We ran r2SCAN shifted to the HSE06 gap on ZrCrAgS4 [P2/m] and found that its n (λ = 589 nm, E at 19° to c) is 3.55, its n(589 nm) at 18° from the a axis is 3.68 and its refractive index at 589 nm for light polarized along b is 3.85.
We ran r2SCAN shifted to the HSE06 gap on orthorhombic GaScSr2O5 and found that its a-axis refractive index at 589 nm is 1.87, its refractive index at 589 nm for light polarized along b is 1.90 and its c-axis refractive index at 589 nm is 1.88.
We ran r2SCAN+rVV10 shifted to the HSE06 gap on LaSr2KSe4 [P2/m] and found that its n (λ = 589 nm, E at 42° to c) is 2.36, its refractive index at 589 nm for light polarized along b is 2.39 and its n(589 nm) at 24° from the a axis is 2.47.
We ran r2SCAN shifted to the HSE06 gap on ZnYTlS3 [Cmcm] and found that its a-axis refractive index at 589 nm is 2.60, its refractive index at 589 nm for light polarized along b is 2.55 and its c-axis refractive index at 589 nm is 2.56.
We ran r2SCAN+rVV10 shifted to the HSE06 gap on Cu2Rb2GeCl6 [C2/m] and found that its n (λ = 589 nm, E at 4° to c) is 2.02, its refractive index at 589 nm for light polarized along b is 2.04 and its principal refractive index at 589 nm (axis close to the bc-plane normal) is 2.13.
When Pb2O2HI [C2/m] is calculated with r2SCAN+rVV10 shifted to the HSE06 gap, the refractive index at 589 nm for light polarized along b is 2.07, the refractive index n for 589 nm light polarised normal to (001) is 2.30 and the a-axis refractive index at 589 nm is 2.39.
When SmNd2Rb3Te6 [C2/m] is calculated with r2SCAN+rVV10 shifted to the HSE06 gap, the refractive index n for 589 nm light polarised normal to (001) is 2.60, the refractive index at 589 nm for light polarized along b is 2.92 and the a-axis refractive index at 589 nm is 2.92.
We ran r2SCAN+rVV10 shifted to the HSE06 gap on K3CeTm3S8 [R-3m] and found that its ordinary refractive index at 589 nm is 2.36 and its c-axis refractive index at 589 nm is 2.12.
When Sn2MnCsCl8 [P-1] is calculated with r2SCAN+U+rVV10 shifted to the HSE06 gap, the real part of the refractive index at 589 nm with the electric field 29° off the b axis is 1.91, the n(589 nm) at 38° from the a axis is 2.03 and the n (λ = 589 nm, E at 44° to c) is 2.15.
We ran r2SCAN+rVV10 shifted to the HSE06 gap on LaKP2Se6 [P2_1/c] and found that its refractive index at 589 nm for light polarized along b is 2.65, its n(589 nm) at 10° from the a axis is 2.66 and its index of refraction at 589 nm almost perpendicular to the ab-plane is 2.82.
We ran r2SCAN+rVV10 shifted to the HSE06 gap on BiNaCs2 [Cmcm] and found that its a-axis refractive index at 589 nm is 2.70, its refractive index at 589 nm for light polarized along b is 4.16 and its c-axis refractive index at 589 nm is 3.34.
When C2H4F2O6Pb2S2 [C2/c] is calculated with r2SCAN shifted to the HSE06 gap + SOC, the refractive index at 589 nm for light polarized along b is 1.83, the index of refraction at 589 nm almost perpendicular to the ab-plane is 1.84 and the n(589 nm) at 4° from the a axis is 1.85.
When C28H34N4O2 [P-1] is calculated with r2SCAN+rVV10 shifted to the HSE06 gap, the n (λ = 589 nm, E at 38° to c) is 1.65, the n(589 nm) at 10° from the a axis is 1.84 and the real part of the refractive index at 589 nm with the electric field 29° off the b axis is 2.36.
We ran r2SCAN+U shifted to the HSE06 gap on spinel Mn2CoO4 and found that its ordinary refractive index at 589 nm is 2.40 and its c-axis refractive index at 589 nm is 2.08.
When UTl2F7 [C2/c] is calculated with r2SCAN+U shifted to the HSE06 gap, the n (λ = 589 nm, E at 10° to c) is 1.75, the refractive index at 589 nm for light polarized along b is 1.77 and the principal refractive index at 589 nm (axis close to the bc-plane normal) is 1.79.
When Co6OF11 [Amm2] is calculated with r2SCAN+U shifted to the HSE06 gap, the a-axis refractive index at 589 nm is 1.68, the refractive index at 589 nm for light polarized along b is 1.60 and the c-axis refractive index at 589 nm is 1.96.
We ran r2SCAN shifted to the HSE06 gap on PtZnLa2O6 [P2_1/c] and found that its n (λ = 589 nm, E at 59° to c) is 2.36, its refractive index at 589 nm for light polarized along b is 2.38 and its n(589 nm) at 24° from the a axis is 2.38.
We ran r2SCAN+U shifted to the HSE06 gap on CrAcTeO6 [P312] and found that its ordinary refractive index at 589 nm is 1.96 and its c-axis refractive index at 589 nm is 1.90.
When C5H2Cl3N [P2_1/c] is calculated with r2SCAN+rVV10 shifted to the HSE06 gap, the n(589 nm) at 29° from the a axis is 1.56, the n (λ = 589 nm, E at 35° to c) is 1.93 and the refractive index at 589 nm for light polarized along b is 2.13.
Experiment gives BPO4 (I-4) a refractive index of 1.5947 (cristobalite type, at 589 nm, in the basal plane) and a refractive index of 1.6013 (cristobalite type, at 589 nm, along c). When cristobalite-type BPO4 [I-4] is calculated with r2SCAN shifted to the HSE06 gap, the ordinary refractive index at 589 nm is 1.59 and the c-axis refractive index at 589 nm is 1.58.
When Sr2MnB2O6 [R-3m] is calculated with r2SCAN+U shifted to the HSE06 gap, the ordinary refractive index at 589 nm is 1.81 and the c-axis refractive index at 589 nm is 1.74.
We ran r2SCAN shifted to the HSE06 gap on Pu3CuK2O12 [C2/m] and found that its index of refraction at 589 nm almost perpendicular to the ab-plane is 2.38, its refractive index at 589 nm for light polarized along b is 2.49 and its n(589 nm) at 9° from the a axis is 2.70.
When Hf2Ba3O7 [I4/mmm] is calculated with r2SCAN shifted to the HSE06 gap, the ordinary refractive index at 589 nm is 2.01 and the c-axis refractive index at 589 nm is 2.03.
We ran r2SCAN+U shifted to the HSE06 gap on CoNa3F6 [P2_1/c] and found that its a-axis refractive index at 589 nm is 1.46, its refractive index at 589 nm for light polarized along b is 1.47 and its refractive index n for 589 nm light polarised normal to (001) is 1.47.